Calculated properties

crystal	symmetry	functional	result
ZnPd₅Ti	P4/mmm	DFT-LDA	volume of the conventional unit cell (7 atoms) 103.3 Å³
TaNb3S8	Cmmm	MACE-MPA-0 (machine-learned potential)	volume of the conventional unit cell 490.1 Å³; number of formula units Z 2
silver bismuth telluride	I4̄2d	PET-OMat-S (machine-learned potential)	volume of the conventional unit cell (Z = 4) 627.9 Å³
β′-ZnAg	-	WC	volume of the conventional unit cell (2 atoms) 30.53 Å³
Y₄PSe₂Te	P2/m	TPSS	volume of the conventional unit cell 200.3 Å³; number of formula units Z 1
Ba3SiI2	Immm	PET-MAD-S 1.6 (machine-learned potential)	volume of the conventional unit cell 526.4 Å³; number of formula units Z 2; volume per atom 43.86 Å³
rock-salt NaF	Fm-3m	DFT (PBEsol)	volume of the conventional unit cell (8 atoms) 99.13 Å³
K₃H₂F	I4/mmm	HSE06 hybrid DFT	volume of the conventional unit cell 256.0 Å³; number of formula units Z 2; volume per atom 21.33 Å³